r²SCAN run on Mg₂HfRh₃ (P-3m1) finished: average Bader volume of Mg = 5.2 Å3, average Bader volume of Hf = 12.8 Å3, average Bader volume of Rh = 23.3 Å3